When Au2SnS3 [Cmc21] is calculated with r²SCAN+rVV10, the elastic stiffness C44 is 25.6 GPa, the elastic stiffness C55 is 7.6 GPa and the elastic stiffness C66 is 7.5 GPa.
We ran r²SCAN+rVV10 and r²SCAN on In2GeS [I-42d] and found that its elastic stiffness C11 is 70.2 GPa, its elastic stiffness C12 is 47.6 GPa, its elastic stiffness C13 is 44.5 GPa, its elastic stiffness C33 is 78.6 GPa, its elastic stiffness C44 is 31.2 GPa and its elastic stiffness C66 is 33.9 GPa.
When LaZn3Si2 [C2/m] is calculated with r2SCAN, the elastic stiffness C11 is 120 GPa, the elastic stiffness C12 is 58.7 GPa, the elastic stiffness C13 is 66.5 GPa, the elastic stiffness C22 is 123 GPa, the elastic stiffness C23 is 50.1 GPa and the elastic stiffness C33 is 123 GPa.
When Hf3Zr3NiSb2 [P-62m] is calculated with r2SCAN, the elastic stiffness C11 is 230 GPa, the elastic stiffness C12 is 84.4 GPa, the elastic stiffness C13 is 82.5 GPa, the elastic stiffness C33 is 193 GPa and the elastic stiffness C44 is 91.9 GPa.
We ran r²SCAN+rVV10 on AlV2Te4 [Fd-3m] and found that its elastic stiffness C11 is 91.4 GPa, its elastic stiffness C12 is 48.1 GPa and its elastic stiffness C44 is 28.5 GPa.
We ran r2SCAN on LuRe2 [P63/mmc] and found that its elastic stiffness C11 is 340 GPa, its elastic stiffness C12 is 182 GPa, its elastic stiffness C13 is 162 GPa, its elastic stiffness C33 is 358 GPa and its elastic stiffness C44 is 55.6 GPa.
When CoFe2Se4 [Cm] is calculated with r2SCAN, the elastic stiffness C46 is 1.2 GPa.
When CsZn4(BO3)3 [P2/c] is calculated with r2SCAN, the elastic stiffness C11 is 88.7 GPa, the elastic stiffness C12 is 51.4 GPa, the elastic stiffness C13 is 68.0 GPa, the elastic stiffness C22 is 170 GPa, the elastic stiffness C23 is 63.8 GPa and the elastic stiffness C33 is 104 GPa.
When YBi2MnO6 [P1] is calculated with r²SCAN+U, the elastic stiffness C44 is 41.8 GPa, the elastic stiffness C55 is 34.9 GPa, the elastic stiffness C66 is 63.7 GPa, the elastic stiffness C14 is -15.0 GPa, the elastic stiffness C15 is -3.0 GPa and the elastic stiffness C16 is 21.5 GPa.
When Na2Cr2TiS6 [C2/m] is calculated with r2SCAN, the elastic stiffness C46 is 8.8 GPa.
When NaSc(SO4)2 [C2/m] is calculated with r2SCAN, the elastic stiffness C44 is 31.2 GPa, the elastic stiffness C55 is 21.5 GPa, the elastic stiffness C66 is 31.6 GPa, the elastic stiffness C15 is 9.9 GPa, the elastic stiffness C25 is 12.4 GPa and the elastic stiffness C35 is 7.3 GPa.
We ran r²SCAN+U on Mn5CrO8 [C2/m] and found that its elastic stiffness C46 is 15.5 GPa.
When Ba2ZnSi2 [C2/m] is calculated with r2SCAN, the elastic stiffness C11 is 58.1 GPa, the elastic stiffness C12 is 26.6 GPa, the elastic stiffness C13 is 20.9 GPa, the elastic stiffness C22 is 66.2 GPa, the elastic stiffness C23 is 12.8 GPa and the elastic stiffness C33 is 83.2 GPa.
When LaTiRh2Al [I-4m2] is calculated with r2SCAN, the elastic stiffness C11 is 140 GPa, the elastic stiffness C12 is 109 GPa, the elastic stiffness C13 is 101 GPa, the elastic stiffness C33 is 151 GPa, the elastic stiffness C44 is 2.1 GPa and the elastic stiffness C66 is 34.0 GPa.
We ran r2SCAN on La8CoAl2 [C2/m] and found that its elastic stiffness C44 is 16.4 GPa, its elastic stiffness C55 is 20.8 GPa, its elastic stiffness C66 is 19.8 GPa, its elastic stiffness C15 is -5.0 GPa, its elastic stiffness C25 is 6.3 GPa and its elastic stiffness C35 is -0.8 GPa.
When Ag4CdGe2S7 [Cc] is calculated with r2SCAN, the elastic stiffness C11 is 75.9 GPa, the elastic stiffness C12 is 39.9 GPa, the elastic stiffness C13 is 48.4 GPa, the elastic stiffness C22 is 64.6 GPa, the elastic stiffness C23 is 43.3 GPa and the elastic stiffness C33 is 79.2 GPa.